Formula  Space group  Case  Method  Remark  Result
Fe₅Pt₃  Cmmm  -  r²SCAN  -  plasma frequency ω_p 5.75 eV; square root of the mean-square Fermi velocity 5.72 ×10⁵ m/s; figure of merit ρ_0λ 11.1 ×10⁻¹⁶ Ω m²; minimum plasma frequency 5.62 eV; max. plasma freq. 5.98 eV; product of bulk resistivity and mean free path (ρ_0λ) along the optimal axis 10.3 ×10⁻¹⁶ Ω m²
BiSbTe₃  P2/m  pressure: 1.5 GPa  HSE06+D3(BJ)  -  calculated VBM–CBM gap 0.29 eV
Ca₂PdCu  Fm3̄m  -  r²SCAN  -  unscreened Drude plasma energy 5.75 eV; lowest-energy plasmon 5.34 eV; −ε′/ε″ (633 nm) 1.6; solar absorptance of an opaque sample 32 %; daylight transmission at 10 nm thickness 49 %; average interband contribution to Im(ε) in the 800–2500 nm range 18
Er2Pt  Pnma  -  r²SCAN  -  formation enthalpy -1.09 eV per atom
SrLu₂O₄  Cmcm  temperature: 600 K  r²SCAN  -  intragrain lattice thermal conductivity along a for a grain size of 100 nm 5.0 W m⁻¹ K⁻¹; b-axis κ_ph within one 100 nm crystallite 2.8 W m⁻¹ K⁻¹; κ_L along c in a single 100 nm grain 2.4 W m⁻¹ K⁻¹
monoclinic ZrO2  P21/c  Cl on O's site  PBE0  the host may rearrange around Cl_O(+3)  metastable E(+3/+2) - E_VBM 1.10 eV
FeAl₂Se₄  I4̄  -  HSE  -  calculated VBM–CBM gap 2.88 eV
Ir3Zn8  C2/m  -  r²SCAN  -  C46 -12.8 GPa
Ba₃Au₄  Cmcm  -  r²SCAN  -  electronic DOS at the Fermi energy 0.62 per eV per atom
MgZn2-type ErRe₂  -  -  r²SCAN  -  C11 322 GPa; C12 182 GPa; C13 164 GPa; C33 334 GPa; C44 43.6 GPa
Y2NiIr3  R-3m  -  r²SCAN  -  unscreened Drude plasma energy 3.59 eV; lowest-energy plasmon 13.66 eV; −ε′/ε″ (633 nm) 0.35; solar absorptance of an opaque sample 36 %; daylight transmission at 10 nm thickness 19 %; hyperbolic spectral bandwidth Δ(ħω) 0.00 eV
Li₃SmBi₂  P3̄m1  conduction electrons  r2SCAN with spin–orbit coupling  The undoped crystal's own electrons and holes change the coefficient by 10 μV/K or more up to 10²¹ per cm³ at 300 K, up to 10²¹ at 600 K and up to 10²¹ at 900 K, and the second set's often at heavier doping and lower temperature too. Those values hang on the overlap, and on giving electrons and holes the same relaxation time. r2SCAN can close a real gap. In the DFT code and without spin-orbit coupling, HSE06 gives these bands no gap  Seebeck coefficient at 900 K and a carrier concentration of 1e+18 cm⁻³ -23 μV K⁻¹; Seebeck coefficient at 900 K and a carrier concentration of 1e+19 cm⁻³ -25 μV K⁻¹; Seebeck coefficient at 900 K and a carrier concentration of 1e+20 cm⁻³ -35 μV K⁻¹; Seebeck coefficient at 900 K and a carrier concentration of 1e+21 cm⁻³ -74 μV K⁻¹